1. RhCo2 [Pnma, #62]: r2SCAN meta-GGA net magnetic moment 4.72 μB per formula unit
2. HfNiH3 [Cmcm]: r2SCAN meta-GGA magnetic moment 0.00 μB per formula unit